DFT results

We ran DFT-PBEsol on U4Co4GaAl (P4/m) and found that its theoretical density is 13.07 g/cm3, its E_hull (compound itself excluded from the hull) is 110 meV atom⁻¹ and its total density of states (TDOS) at EF is 1.22 per eV per atom.
We ran DFT-r2SCAN on orthorhombic ZrRuZn2 (No. 59) (remark: elastically unstable) and found that its theoretical density is 8.62 g/cm3.
When trigonal SrPbLa8Si6O26 (No. 143) is calculated with DFT-r2SCAN, the theoretical density is 5.57 g/cm3, the E_hull (compound itself excluded from the hull) is 0 meV atom⁻¹ and the energy of cohesion is 6.74 eV/atom.
We ran DFT-r2SCAN on monoclinic CaRuSb2Te6 (No. 6) and found that its theoretical density is 5.67 g/cm3, its E_hull (compound itself excluded from the hull) is 197 meV atom⁻¹ and its energy of cohesion is 3.08 eV/atom.
We ran DFT-PBEsol on monoclinic Ni3Au (No. 12) and found that its theoretical density is 12.73 g/cm3, its mean nearest-neighbour (NN) spacing is 2.489 Å, its unit-cell parameter a is 8.430 Å, its unit cell dimension b is 2.646 Å, its lattice parameter c is 4.450 Å and its interaxial angle β in the conventional cell is 101.5 °.
We ran DFT-r2SCAN on CsTi2As2O (I4/mcm) and found that its theoretical density is 4.86 g/cm3, its E_hull (compound itself excluded from the hull) is -10 meV atom⁻¹, its energy of cohesion is 4.66 eV/atom and its total density of states (TDOS) at EF is 0.43 per eV per atom.
We ran r2SCAN+rVV10 on Ba5Al2Sb6 (Pbam) and found that its theoretical density is 5.11 g/cm3, its E_hull (compound itself excluded from the hull) is 34 meV atom⁻¹ and its energy of cohesion is 3.74 eV/atom.
When rhombohedral La4ZrN4 (No. 166) is calculated with DFT-r2SCAN, the theoretical density is 6.82 g/cm3, the E_hull (compound itself excluded from the hull) is 59 meV atom⁻¹ and the energy of cohesion is 5.92 eV/atom.
When CuMnTe4O10 (P42/nbc) is calculated with r2SCAN+U, the theoretical density is 5.32 g/cm3 and the E_hull (compound itself excluded from the hull) is -1 meV atom⁻¹.
We ran DFT-r2SCAN on hexagonal HgBe3Te4 (No. 186) and found that its theoretical density is 6.02 g/cm3, its E_hull (compound itself excluded from the hull) is 44 meV atom⁻¹ and its energy of cohesion is 2.97 eV/atom.
When CdAl2B3 (P-3m1) is calculated with DFT-r2SCAN, the theoretical density is 4.78 g/cm3, the E_hull (compound itself excluded from the hull) is 73 meV atom⁻¹, the energy of cohesion is 4.45 eV/atom and the total density of states (TDOS) at EF is 0.18 per eV per atom.
We ran DFT-r2SCAN on monoclinic KNa3Li(CN2)2(N3) (No. 12) and found that its theoretical density is 2.21 g/cm3 and its energy of cohesion is 4.36 eV/atom.
We ran r2SCAN+U on tetragonal Mg14ZnVO16 (No. 123) and found that its theoretical density is 3.94 g/cm3 and its E_hull (compound itself excluded from the hull) is 25 meV atom⁻¹.
When La2FeNi9 (Immm) is calculated with DFT-r2SCAN, the theoretical density is 8.40 g/cm3, the E_hull (compound itself excluded from the hull) is 9 meV atom⁻¹, the energy of cohesion is 4.75 eV/atom and the total density of states (TDOS) at EF is 0.64 per eV per atom.
When trigonal HgCd2BeTe4 (No. 143) is calculated with r2SCAN+rVV10, the theoretical density is 6.24 g/cm3, the E_hull (compound itself excluded from the hull) is 44 meV atom⁻¹ and the energy of cohesion is 2.53 eV/atom.
When pyrochlore La2Hf2O7 (Fd-3m) is calculated with DFT-r2SCAN, the theoretical density is 7.93 g/cm3, the E_hull (compound itself excluded from the hull) is -70 meV atom⁻¹ and the energy of cohesion is 7.53 eV/atom. When it is measured, the density is 7.84 g/cm³ (pyrochlore).